## Sn2CdCa4 (R-3m)
PET-OMat-S (machine-learned potential) results
polycrystalline shear modulus in the Voigt-Reuss-Hill approximation: 22.64 GPa
VRH-averaged elastic modulus E: 54.99 GPa
elastic stiffness constant C11: 63.26 GPa
elastic stiffness constant C12: 18.31 GPa
elastic stiffness constant C13: 15.72 GPa
elastic stiffness constant C33: 63.02 GPa

## MoZrN2 (P312)
PET-OMat-S (machine-learned potential) results
polycrystalline shear modulus in the Voigt-Reuss-Hill approximation: 132.6 GPa
VRH-averaged elastic modulus E: 341.4 GPa
elastic stiffness constant C11: 378.7 GPa
elastic stiffness constant C12: 180.2 GPa
elastic stiffness constant C13: 187.0 GPa
elastic stiffness constant C33: 589.6 GPa

## NbHfSi2C4 (P3m1)
MACE-MPA-0 (machine-learned potential) results
polycrystalline shear modulus in the Voigt-Reuss-Hill approximation: 42.58 GPa
VRH-averaged elastic modulus E: 117.0 GPa
elastic stiffness constant C11: 240.0 GPa
elastic stiffness constant C12: 106.1 GPa
elastic stiffness constant C13: 101.8 GPa
elastic stiffness constant C33: 295.2 GPa

## Mg4BiPN6 (Cm)
PET-OMat-S+D3(BJ) (machine-learned potential) results
polycrystalline shear modulus in the Voigt-Reuss-Hill approximation: 66.87 GPa
VRH-averaged elastic modulus E: 170.2 GPa
Hill-averaged Poisson ratio: 0.272
longitudinal acoustic velocity (polycrystalline average): 6.802 km s⁻¹
polycrystalline shear wave velocity: 3.804 km s⁻¹
Debye temperature (elastic): 541.6 K

## Rb2PBr5 (I4mm)
PET-OMat-S (machine-learned potential) results
polycrystalline shear modulus in the Voigt-Reuss-Hill approximation: 4.83 GPa
VRH-averaged elastic modulus E: 12.29 GPa
elastic stiffness constant C11: 15.53 GPa
elastic stiffness constant C12: 4.93 GPa
elastic stiffness constant C13: 6.31 GPa
elastic stiffness constant C33: 14.94 GPa

## Pd5ZrAs (P4/mmm)
PET-OMat-S (machine-learned potential) results
polycrystalline shear modulus in the Voigt-Reuss-Hill approximation: 47.35 GPa
VRH-averaged elastic modulus E: 128.1 GPa
elastic stiffness constant C11: 196.2 GPa
elastic stiffness constant C12: 115.9 GPa
elastic stiffness constant C13: 122.5 GPa
elastic stiffness constant C33: 191.0 GPa

## Sc4OSe3 (Cmmm)
DFT-PBEsol results
polycrystalline shear modulus in the Voigt-Reuss-Hill approximation: 57.88 GPa
VRH-averaged elastic modulus E: 145.8 GPa
Hill-averaged Poisson ratio: 0.259
longitudinal acoustic velocity (polycrystalline average): 5.889 km s⁻¹
polycrystalline shear wave velocity: 3.357 km s⁻¹
Debye temperature (elastic): 427.9 K

## Mg5Pd4Sn (P4/mmm)
SevenNet-l3i5 (machine-learned potential) results
polycrystalline shear modulus in the Voigt-Reuss-Hill approximation: 14.00 GPa
VRH-averaged elastic modulus E: 39.74 GPa
elastic stiffness constant C11: 91.69 GPa
elastic stiffness constant C12: 77.14 GPa
elastic stiffness constant C13: 76.93 GPa
elastic stiffness constant C33: 90.94 GPa

## Al3InN2P2 (Cmm2)
PET-OMAD-S (machine-learned potential) results
polycrystalline shear modulus in the Voigt-Reuss-Hill approximation: 52.19 GPa
VRH-averaged elastic modulus E: 135.7 GPa
Hill-averaged Poisson ratio: 0.300
empirically predicted hardness HV: 7.881 GPa
longitudinal acoustic velocity (polycrystalline average): 7.008 km s⁻¹
polycrystalline shear wave velocity: 3.749 km s⁻¹

## Nb3VGa2C2 (P3m1)
SevenNet-0 (machine-learned potential) results
polycrystalline shear modulus in the Voigt-Reuss-Hill approximation: 48.13 GPa
VRH-averaged elastic modulus E: 131.7 GPa
elastic stiffness constant C11: 226.2 GPa
elastic stiffness constant C12: 132.8 GPa
elastic stiffness constant C13: 138.1 GPa
elastic stiffness constant C33: 223.1 GPa

## CoFe2Ni3 (Amm2)
PET-OMat-S (machine-learned potential) results
polycrystalline shear modulus in the Voigt-Reuss-Hill approximation: 73.78 GPa
VRH-averaged elastic modulus E: 189.5 GPa
Hill-averaged Poisson ratio: 0.284
longitudinal acoustic velocity (polycrystalline average): 5.311 km s⁻¹
polycrystalline shear wave velocity: 2.916 km s⁻¹
Debye temperature (elastic): 434.4 K

## Zn2AgSc (F-43m)
PET-OMat-S (machine-learned potential) results
polycrystalline shear modulus in the Voigt-Reuss-Hill approximation: 23.33 GPa
VRH-averaged elastic modulus E: 64.01 GPa
elastic stiffness constant C11: 95.40 GPa
elastic stiffness constant C12: 77.26 GPa
elastic stiffness constant C44: 43.01 GPa
Hill-averaged Poisson ratio: 0.372

## Ag8Al (I4/mmm)
PET-OMat-S (machine-learned potential) results
polycrystalline shear modulus in the Voigt-Reuss-Hill approximation: 22.31 GPa
VRH-averaged elastic modulus E: 61.75 GPa
elastic stiffness constant C11: 130.5 GPa
elastic stiffness constant C12: 55.10 GPa
elastic stiffness constant C13: 81.22 GPa
elastic stiffness constant C33: 103.0 GPa

## CdSbI (P21/m)
optB88-vdW results
remark: doubtful: the cell is unstable against strain in DFT
polycrystalline shear modulus in the Voigt-Reuss-Hill approximation: 8.66 GPa
VRH-averaged elastic modulus E: 22.44 GPa
Hill-averaged Poisson ratio: 0.295

## Al2NP (R3m)
vdW-DF2 results
polycrystalline shear modulus in the Voigt-Reuss-Hill approximation: 63.07 GPa
VRH-averaged elastic modulus E: 156.6 GPa
elastic stiffness constant C11: 180.7 GPa
elastic stiffness constant C12: 57.46 GPa
elastic stiffness constant C13: 44.71 GPa
elastic stiffness constant C33: 259.5 GPa

## AgTeS2 (Pmn21)
DFT-PBEsol results
polycrystalline shear modulus in the Voigt-Reuss-Hill approximation: 15.39 GPa
VRH-averaged elastic modulus E: 40.15 GPa
Hill-averaged Poisson ratio: 0.304
longitudinal acoustic velocity (polycrystalline average): 3.185 km s⁻¹
polycrystalline shear wave velocity: 1.690 km s⁻¹
Debye temperature (elastic): 197.5 K

## Sc2Ru3Al (Cmmm)
PET-MAD-S 1.6 (machine-learned potential) results
polycrystalline shear modulus in the Voigt-Reuss-Hill approximation: 69.01 GPa
VRH-averaged elastic modulus E: 180.0 GPa
Hill-averaged Poisson ratio: 0.304
longitudinal acoustic velocity (polycrystalline average): 5.692 km s⁻¹
polycrystalline shear wave velocity: 3.019 km s⁻¹
Debye temperature (elastic): 404.1 K

## Ni6TiGe6 (P6/mmm)
PET-OMat-S (machine-learned potential) results
polycrystalline shear modulus in the Voigt-Reuss-Hill approximation: 56.80 GPa
VRH-averaged elastic modulus E: 150.4 GPa
elastic stiffness constant C11: 190.6 GPa
elastic stiffness constant C12: 105.5 GPa
elastic stiffness constant C13: 102.9 GPa
elastic stiffness constant C33: 306.6 GPa

## SnAg2BeS4 (I-4)
PET-OMat-S (machine-learned potential) results
polycrystalline shear modulus in the Voigt-Reuss-Hill approximation: 20.93 GPa
VRH-averaged elastic modulus E: 56.24 GPa
elastic stiffness constant C11: 82.27 GPa
elastic stiffness constant C12: 52.97 GPa
elastic stiffness constant C13: 49.76 GPa
elastic stiffness constant C33: 72.33 GPa

## InSbO3 (R-3)
MACE-MPA-0+D3(BJ) (machine-learned potential) results
polycrystalline shear modulus in the Voigt-Reuss-Hill approximation: 19.24 GPa
VRH-averaged elastic modulus E: 49.32 GPa
elastic stiffness constant C11: 128.5 GPa
elastic stiffness constant C12: 48.78 GPa
elastic stiffness constant C13: 15.49 GPa
elastic stiffness constant C33: 27.77 GPa

## SnInAu (R3m)
SevenNet-0 (machine-learned potential) results
polycrystalline shear modulus in the Voigt-Reuss-Hill approximation: 4.20 GPa
VRH-averaged elastic modulus E: 12.21 GPa
elastic stiffness constant C11: 42.79 GPa
elastic stiffness constant C12: 39.37 GPa
elastic stiffness constant C13: 48.36 GPa
elastic stiffness constant C33: 81.15 GPa

## Bi4Ga8As3Sb (P3m1)
PET-OMAD-S (machine-learned potential) results
polycrystalline shear modulus in the Voigt-Reuss-Hill approximation: 20.93 GPa
VRH-averaged elastic modulus E: 54.56 GPa
elastic stiffness constant C11: 74.37 GPa
elastic stiffness constant C12: 35.43 GPa
elastic stiffness constant C13: 24.95 GPa
elastic stiffness constant C33: 98.41 GPa

## Sr4Sn3Si (Pmm2)
PET-MAD-S 1.6 (machine-learned potential) results
polycrystalline shear modulus in the Voigt-Reuss-Hill approximation: 23.97 GPa
VRH-averaged elastic modulus E: 58.67 GPa
Hill-averaged Poisson ratio: 0.224
longitudinal acoustic velocity (polycrystalline average): 3.821 km s⁻¹
polycrystalline shear wave velocity: 2.280 km s⁻¹
Debye temperature (elastic): 234.1 K

## BiPtBaO6 (P312)
MACE-MPA-0 (machine-learned potential) results
polycrystalline shear modulus in the Voigt-Reuss-Hill approximation: 26.91 GPa
VRH-averaged elastic modulus E: 71.87 GPa
elastic stiffness constant C11: 137.3 GPa
elastic stiffness constant C12: 78.71 GPa
elastic stiffness constant C13: 41.87 GPa
elastic stiffness constant C33: 88.42 GPa

## AlNaSe2 (I-42d)
PET-OMat-S (machine-learned potential) results
polycrystalline shear modulus in the Voigt-Reuss-Hill approximation: 10.34 GPa
VRH-averaged elastic modulus E: 27.71 GPa
elastic stiffness constant C11: 58.71 GPa
elastic stiffness constant C12: 21.48 GPa
elastic stiffness constant C13: 25.92 GPa
elastic stiffness constant C33: 25.71 GPa

## CoAgCu3 (R3m)
EAM (force field) results
polycrystalline shear modulus in the Voigt-Reuss-Hill approximation: 30.62 GPa
VRH-averaged elastic modulus E: 84.73 GPa
elastic stiffness constant C11: 170.3 GPa
elastic stiffness constant C12: 96.27 GPa
elastic stiffness constant C13: 85.34 GPa
elastic stiffness constant C33: 224.5 GPa

## ZnAuAgGeTe4 (P2), 2/2 SL
PET-OMat-S (machine-learned potential) results
polycrystalline shear modulus in the Voigt-Reuss-Hill approximation: 16.07 GPa
VRH-averaged elastic modulus E: 42.87 GPa
Hill-averaged Poisson ratio: 0.334
longitudinal acoustic velocity (polycrystalline average): 3.187 km s⁻¹
polycrystalline shear wave velocity: 1.592 km s⁻¹
Debye temperature (elastic): 168.9 K

## Co4CuAgAl2 (Cmmm)
EAM (force field) results
polycrystalline shear modulus in the Voigt-Reuss-Hill approximation: 39.74 GPa
VRH-averaged elastic modulus E: 106.9 GPa
maximum phonon frequency at Γ (simulation cell): 325.2 1/cm
Hill-averaged Poisson ratio: 0.345
longitudinal acoustic velocity (polycrystalline average): 4.872 km s⁻¹
polycrystalline shear wave velocity: 2.369 km s⁻¹

## Mo5NbTa2 (I4/mmm)
PET-MAD-S 1.6 (machine-learned potential) results
polycrystalline shear modulus in the Voigt-Reuss-Hill approximation: 82.77 GPa
VRH-averaged elastic modulus E: 214.0 GPa
elastic stiffness constant C11: 277.0 GPa
elastic stiffness constant C12: 134.7 GPa
elastic stiffness constant C13: 105.4 GPa
elastic stiffness constant C33: 305.1 GPa

## Pd6Sc3Lu2Y (Immm)
PET-MAD-S 1.6 (machine-learned potential) results
polycrystalline shear modulus in the Voigt-Reuss-Hill approximation: 27.95 GPa
VRH-averaged elastic modulus E: 76.06 GPa
Hill-averaged Poisson ratio: 0.361
longitudinal acoustic velocity (polycrystalline average): 3.829 km s⁻¹
polycrystalline shear wave velocity: 1.788 km s⁻¹
Debye temperature (elastic): 223.9 K

## BiY3O2S4 (Cm)
SevenNet-0 (machine-learned potential) results
polycrystalline shear modulus in the Voigt-Reuss-Hill approximation: 26.65 GPa
VRH-averaged elastic modulus E: 72.36 GPa
maximum phonon frequency at Γ (simulation cell): 513.7 1/cm
Hill-averaged Poisson ratio: 0.358
longitudinal acoustic velocity (polycrystalline average): 4.798 km s⁻¹
polycrystalline shear wave velocity: 2.259 km s⁻¹

## Y3Ni2MnAl3 (P-62m)
SevenNet-0 (machine-learned potential) results
polycrystalline shear modulus in the Voigt-Reuss-Hill approximation: 21.97 GPa
VRH-averaged elastic modulus E: 60.20 GPa
elastic stiffness constant C11: 98.44 GPa
elastic stiffness constant C12: 57.20 GPa
elastic stiffness constant C13: 72.62 GPa
elastic stiffness constant C33: 96.06 GPa